Simulation summary

## LaSe2 (P21/c), electrons
r²SCAN with spin–orbit coupling results
remark: The undoped crystal's own electrons and holes change the coefficient by 10 μV/K or more up to 10¹⁸ per cm³ at 600 K and up to 10¹⁹ at 900 K, and the second set's often at heavier doping and lower temperature too. Those values, of which some even have their sign reversed, hang on the gap, and on giving electrons and holes the same relaxation time. r2SCAN usually makes a gap too narrow. HSE06 gives these bands a gap of 0.66 eV
(PF/τ)_max (300 K): 2.9 ×10¹⁰ W/(m K² s)
(PF/τ)_max (600 K): 8.0 ×10¹⁰ W/(m K² s)
(PF/τ)_max (900 K): 13 ×10¹⁰ W/(m K² s)

## Hf2Pt2GaSb (I-42d), negative charge carriers (e⁻)
r²SCAN with spin–orbit coupling results
remark: The undoped crystal's own electrons and holes change the coefficient by 10 μV/K or more up to 10¹⁸ per cm³ at 900 K, and the second set's often at heavier doping and lower temperature too. Those values hang on the gap, and on giving electrons and holes the same relaxation time. HSE06 gives these bands a gap of 1.20 eV
(PF/τ)_max (300 K): 12 ×10¹⁰ W/(m K² s)
(PF/τ)_max (600 K): 30 ×10¹⁰ W/(m K² s)
(PF/τ)_max (900 K): 51 ×10¹⁰ W/(m K² s)

## monoclinic Ba2BiSbO6, negative charge carriers (e⁻)
HSE06 with spin–orbit coupling results
(PF/τ)_max (300 K): 9.7 ×10¹⁰ W/(m K² s)
(PF/τ)_max (600 K): 32 ×10¹⁰ W/(m K² s)
(PF/τ)_max (900 K): 54 ×10¹⁰ W/(m K² s)

## SrTaSbO6 (P-31c), negative charge carriers (e⁻)
HSE06 with spin–orbit coupling results
(PF/τ)_max (300 K): 11 ×10¹⁰ W/(m K² s)
(PF/τ)_max (600 K): 20 ×10¹⁰ W/(m K² s)
(PF/τ)_max (900 K): 28 ×10¹⁰ W/(m K² s)